{"compound": "InNaCl₂F₂", "space_group": "No. 13", "method": "HSE06 hybrid DFT", "calculated smallest valence-to-conduction band separation at the same k-point [eV]": 4.97, "calculated SOC-corrected band gap [eV]": 4.97}
{"compound": "P6/mmm YSi2(10-11) on Immm Na2PtO2(001)", "method": "r²SCAN+rVV10 with HSE06 band edges", "remark": "this method failed a lab check: a barrier's change between two metals on one substrate", "Φ_Bn [eV]": 1.41, "Φ_Bp [eV]": 1.77}